The (100) surface of ScPt2Si [Cmcm] (ending in ScPt2Si over ScPt2Si) was studied in r2SCAN meta-GGA, where its surface energy equals 1.90 J m⁻².
A (001)-oriented surface of monoclinic GdYGaHf<sub>3</sub>N<sub>3</sub> [No. 12] was studied in r2SCAN meta-GGA, where its surface energy equals 1.71 J m⁻².
Within r2SCAN meta-GGA, a (0001)-oriented surface of hexagonal B<sub>23</sub>C<sub>18</sub>N<sub>23</sub> [No. 187] is found to have a surface energy of 0.05 J m⁻².
Within TM, the (10-11) surface of TaNi2P2 [P-3m1] (13.8 Å film) (remark: doubtful: it includes the strain energy of another functional's geometry) is found to have a surface energy of 1.31 J m⁻².
Within r²SCAN+rVV10, a (102)-oriented surface of tetragonal Nb<sub>6</sub>MoRu [No. 139] is found to have a surface energy of 3.15 J m⁻².
A (11-20)-oriented surface of rhombohedral BaLa<sub>3</sub> [No. 166] (11.2 Å thick) was studied in AM05, where its surface energy equals 0.87 J m⁻².
Within r²SCAN+D3, a (0001)-oriented surface of trigonal Rh<sub>2</sub>Pt<sub>3</sub>Bi<sub>2</sub>Sb<sub>4</sub> [No. 164] is found to have a surface energy of 0.50 J m⁻².
Within r²SCAN+rVV10, a (10-12)-oriented surface of hexagonal Sc<sub>5</sub>CuIn<sub>3</sub> [No. 193] is found to have a surface energy of 1.41 J m⁻².
Within r2SCAN meta-GGA, a (11-20)-oriented surface of rhombohedral Ca<sub>3</sub>Au<sub>4</sub> [No. 148] (terminated by half a layer of Au over Ca) is found to have a surface energy of 0.80 J m⁻².
The (100) surface of Ti3VC3N [Pm-3m] was studied in r2SCAN meta-GGA, where its surface energy equals 1.55 J m⁻².
Within r2SCAN meta-GGA, a (100)-oriented surface of cubic MgAl<sub>2</sub>S<sub>4</sub> [No. 227] is found to have a surface energy of 0.52 J m⁻².
Within r²SCAN+rVV10, a (130)-oriented surface of monoclinic RbAuS<sub>3</sub> [No. 15] is found to have a surface energy of 0.27 J m⁻².
Within r²SCAN+rVV10, a (210)-oriented surface of cubic K<sub>4</sub>SnSe<sub>4</sub> [No. 218] is found to have a surface energy of 0.36 J m⁻².
A (111)-oriented surface of orthorhombic MnFeB [No. 63] was studied in r2SCAN meta-GGA, where its surface energy equals 2.24 J m⁻².
A (111)-oriented surface of cubic Fe<sub>3</sub>Ni<sub>24</sub>Si<sub>5</sub> [No. 221] was studied in r2SCAN meta-GGA, where its surface energy equals 2.10 J m⁻².
Within r2SCAN meta-GGA, the (20-1) surface of SnNbO4 [Cm] (remark: may be polar) is found to have a surface energy of 0.75 J m⁻².
The (101) surface of Ir3Co4 [I4/mmm] (7.9 Å film) was studied in r2SCAN meta-GGA, where its surface energy equals 2.57 J m⁻².
Within r²SCAN+SOC, the (10-10) surface of Zr3Rh2PdAl3 [P-62m] (6.2 Å film) (remark: doubtful: it includes the strain energy of another functional's geometry) is found to have a surface energy of 2.16 J m⁻².
Within DFT-LDA, a (101)-oriented surface of tetragonal In<sub>5</sub>Bi<sub>3</sub> [No. 140] is found to have a surface energy of 0.47 J m⁻².
Within r2SCAN meta-GGA, a (11-24)-oriented surface of trigonal Na<sub>2</sub>Cd<sub>3</sub>SnO<sub>6</sub> [No. 151] is found to have a surface energy of 0.74 J m⁻².
The (100) surface of MgAg2Zn [Fm-3m] (ending in half a plane of Ag over MgZn) was studied in r2SCAN meta-GGA, where its surface energy equals 1.18 J m⁻².
Within r2SCAN meta-GGA, a (021)-oriented surface of ScAlO<sub>3</sub> perovskite is found to have a surface energy of 1.83 J m⁻².
A (211)-oriented surface of tetragonal Zr<sub>2</sub>Ga [No. 140] was studied in r2SCAN meta-GGA, where its surface energy equals 1.79 J m⁻².
Within r2SCAN meta-GGA, the (100) surface of AgMgVO4 [Pnma] (ending in half a plane of Mg over 3 O) is found to have a surface energy of 0.90 J m⁻².
Within r2SCAN meta-GGA, the (101) surface of Gd2Mo3O12 [P-421m] (ending in O over O and O) is found to have a surface energy of 0.51 J m⁻².
Within r2SCAN meta-GGA, a (102)-oriented surface of tetragonal V<sub>5</sub>SiC<sub>2</sub> [No. 140] (terminated by C over V) is found to have a surface energy of 2.98 J m⁻².
Within r²SCAN+rVV10, a (101)-oriented surface of tetragonal Nb<sub>4</sub>CoAs [No. 124] (5.9 Å thick) is found to have a surface energy of 2.45 J m⁻².
Within r2SCAN meta-GGA, the (100) surface of Nb2V4InSn [P4/mmm] is found to have a surface energy of 1.75 J m⁻².
A (110)-oriented surface of half-Heusler TiNiPb (NM calculation) was studied in r2SCAN meta-GGA, where its surface energy equals 1.71 J m⁻².
Within r2SCAN meta-GGA, the (01-18) surface of CaTa2N2 [R-3m] is found to have a surface energy of 1.72 J m⁻².
The (10-11) surface of hexagonal Na3Bi [P63/mmc] (ending in Na over 2 Na) was studied in r²SCAN+rVV10, where its surface energy equals 0.42 J m⁻².
Within PET-OMat-S (machine-learned potential), a (10-10)-oriented surface of hexagonal ZrPdSi [No. 189] (11.4 Å thick) is found to have a surface energy of 2.04 J m⁻².